Formula & Symmetry & System & Functional & Remark & Result & expt. \\
\hline
CaSnO3 & #63 & - & r2SCAN meta-GGA & - & density 5.64 g/cm³; energy above competing phases 33 meV/atom; cohesive energy 5.24 eV/atom & CaSnO3 (perovskite type, Pnma): density = 5.572 g/cm³ (X-ray cell volume) \\
U2Rh2In (1 0 0) surface & #127 & 11.3 Å thin film & DFT (PBEsol) & - & surface energy 1.8 J/m² & - \\
YNb2Ru5B2 & #65 & - & r2SCAN meta-GGA & - & unscreened plasma energy of free electrons 2.79 eV; least unscreened plasma energy over polarisations 2.44 eV; lowest plasmon 14.07 eV; sunlight absorbed by an opaque piece 45 %; daylight through a 10 nm film 13 %; width of hyperbolic range 0.00 eV & - \\
HfCoGa & #189 & - & r2SCAN+DMFT at 600 K with a fixed double counting, paramagnetic & - & paramagnet's gap by DMFT 0.0 eV; mass enhancement by DMFT 1.24; electronic heat capacity coefficient γ by DMFT, per formula unit 5.9 mJ/(mol K²); instantaneous local moment by DMFT 1.398 μB; lasting local moment by DMFT 0.22 μB & - \\
NbIrCo & P63/mmc & - & DFT (PBEsol) & - & density of states within about 0.2 eV of the Fermi level 0.772 states/eV per atom & - \\
SrCuGaAl & #160 & - & r2SCAN meta-GGA & - & interband ε2 (3 eV) 9.3; interband ε2 (5 eV) 5.8 & - \\
huntite-type NdCr3(BO3)4 & - & - & r2SCAN+U & 4f moments left out & largest atomic moment 2.43 μB; magnetisation 0.53 T; lead of parallel spins over the best other order 1 meV per magnetic atom & - \\
Ti5Fe4Cu & #123 & - & r2SCAN meta-GGA & - & site moments (Cu) -0.06 μB & - \\
Ni2Cu2Al & #139 & biaxial ε_∥ = +2%, (001) plane & DFT (PBEsol) & - & calculated band gap 0.0 eV & - \\
TlIn2NpBr6 & R3 & - & r2SCAN+rVV10 & - & energy above hull 81 meV/atom; cohesive energy 3.35 eV/atom; density 5.35 g/cm³; formation energy with spin-orbit coupling -1.156 eV/atom & - \\
Cs3NpCl6 & #12 & - & r2SCAN+U & - & band centre from the valence band top (filled shells, Cl 3p) -3.07 eV & - \\
V2P & #62 & - & r2SCAN meta-GGA & - & thermal expansion at 300 K (a) 13.3 ppm/K; thermal expansion at 300 K (b) 7.6 ppm/K; thermal expansion at 300 K (c) 3.3 ppm/K & - \\
Ca2Al2O5 & #69 & - & r2SCAN meta-GGA & - & strongest infrared line 474 cm-1; strongest infrared line's intensity 1042 km/mol; total infrared intensity 6400 km/mol; highest polar longitudinal frequency 905 cm-1 & - \\
Co3Ni & #221 & pressure: 1.5 GPa & r2SCAN meta-GGA & - & magnetic moment 1.6 μB per atom & - \\
hemimorphite (Zn4Si2O7(OH)2·H2O) & - & - & r2SCAN meta-GGA & - & mean Bader charge (Zn) 1.37 e; mean Bader charge (H) 0.60 e; mean Bader charge (Si) 3.33 e; mean Bader charge (O) -1.45 e & - \\
Cu2AsTe4 & #111 & - & r2SCAN+rVV10 & - & colour CIELAB (L*) 67; colour CIELAB (a*) 0.00; colour CIELAB (b*) 7; colour CIELAB (C*) 7 & - \\
Sr2InAlSe5 & Cmc21 & - & r2SCAN+rVV10 & - & energy above hull 21 meV/atom; cohesive energy 4.19 eV/atom; density 5.02 g/cm³ & - \\
YbReSi2O7 & #5 & - & r2SCAN meta-GGA & - & electron density of states mass 11 m_e; effective density of conduction states at 300 K 9.5e+20 per cm³; distance to the next conduction band of its spin 0.47 eV; hole density of states mass 25 m_e; effective density of valence states at 300 K 3.1e+21 per cm³; distance to the next valence band of its spin 0.13 eV & - \\
OsHBrCl6 & #1 & - & HSE06 hybrid DFT & - & calculated band gap 1.3 eV & - \\
ScI3 & #148 & vacant scandium site, optimal growth conditions for forming the defect & r2SCAN+rVV10 with HSE06 band edges & - & formation energy with Fermi level in mid gap 4.03 eV & - \\
BeSiAsP & I212121 & Nb on Si's site & r2SCAN with HSE06 band edges & - & zero phonon line (electron capture at charge +1) 0.98 eV; relaxation energy (electron capture at charge +1) 0.09 eV; emission peak if radiative (electron capture at charge +1) 0.89 eV; emission width at 300 K (electron capture at charge +1) 0.16 eV & - \\
Zr5Fe4Ag & P4/mmm & - & r2SCAN meta-GGA & - & field gradient Vzz (Ag) -3.98 ×10²¹ V/m²; field gradient's asymmetry (Ag) 0.00 & - \\
SrAl(PO4)2 & #164 & - & HSE06 hybrid DFT & - & calculated gap of one spin 7.83 eV & - \\
RbAlSi & #187 & - & GAM & - & lowest optical phonon at the zone centre (negative if imaginary) 80.84 cm⁻¹ & - \\